Calculated properties

Rb2YBiTe4 (rubidium yttrium bismuth telluride) (P2/m) by AM05 → unit-cell volume (Z = 1) 302.0 Å³
HgInSe (mercury indium selenide) (P-6m2) by MACE-MPA-0 (machine-learned potential) → unit-cell volume (6 atoms) 217.7 Å³
V2InO4 (vanadium indium oxide) (I4_1/amd) by PBE+U → unit-cell volume 344.4 Å³, number of formula units Z 4, volume per atom 12.30 Å³
sulphur (Pm-3m) by r2SCAN → unit-cell volume (1 atom) 16.96 Å³, volume per atom 16.96 Å³
RbLiPaTe4 (rubidium lithium protactinium telluride) (P2_1/m) by r2SCAN+rVV10 → unit-cell volume 454.7 Å³, number of formula units Z 2
MgCdO2 (magnesium cadmium oxide) (Cm) by PBE → unit-cell volume 231.0 Å³, number of formula units Z 4
ordered Si0.5Ge0.5 (R3) by MACE-MPA-0 (machine-learned potential) → unit-cell volume (hexagonal axes, 24 atoms) 477.3 Å³, volume per atom 19.89 Å³
TlRh2O4 (thallium rhodium oxide) (P2_1/m) by r2SCAN → unit-cell volume (14 atoms) 208.2 Å³, volume per atom 14.87 Å³
PdNiAg2 intermetallic (Pmmm) by EAM (force field) → unit-cell volume (Z = 1) 60.52 Å³
tetragonal spinel lithium zinc niobate by r2SCAN → unit-cell volume (28 atoms) 308.3 Å³, volume per atom 11.01 Å³
CsTe (cesium telluride) (Pnma) by PBE → unit-cell volume 427.8 Å³, number of atoms in the cell 8
yttrium orthoferrite (Pm-3m) by PET-OMat-S (machine-learned potential) → unit-cell volume 57.91 Å³, number of atoms in the cell 5